| crystal | space group | case | method | remark | result |
|---|---|---|---|---|---|
| BaRu2SiP | I4mm | - | LDA | - | mean atomic volume 18.9 Å^3/atom |
| Zr6AuGa | Pm-3 | - | r2SCAN | - | B0 113 GPa |
| Zr6In2N | P4/mmm | - | vdW-DF3-opt1 | doubtful: it includes the strain energy of another functional's geometry | formation energy per atom -0.66 eV atom⁻¹ |
| ScIrBi | F-43m | - | r2SCAN | - | unscreened intraband plasma energy 4.36 eV; lowest-energy plasmon 1.38 eV; extent of the optically clear region above the plasmon energy 0.00 eV; solar absorptance at zero transmittance 56 %; luminous transmittance of a 10 nm thick film 32 %; mean ε2 over 800–2500 nm (interband only, no Drude term) 10 |
| Fm-3m CrN(100) on C2/m Ga2O3(100) | - | - | r2SCAN+rVV10 with HSE06 band edges | - | valence band step from Ga2O3 to CrN 3.14 eV; conduction band step from Ga2O3 to CrN 0.592 eV |
| HfTaCu2Si4 | P4mm | - | r2SCAN | - | avg. Bader charge (Hf) 1.48 e; avg. Bader charge (Ta) 1.09 e; avg. Bader charge (Cu) -0.23 e; avg. Bader charge (Si) -0.53 e |
| α-PtO2 | P63mc | F atom occupying an O lattice site, site 2a at 0 0 0.11 | r2SCAN+rVV10 with HSE06 band edges | - | unpaired-spin count for q = +1 0.00; unpaired-spin count for q = 0 1; unpaired-spin count for q = -1 0.00 |
| GeAs2Te4 | R-3m | - | r2SCAN+D4 | - | interlayer sliding barrier 1.90 meV Å⁻²; barrier height for layer gliding (at the higher-barrier gap where there are two) 1.90 meV Å⁻² |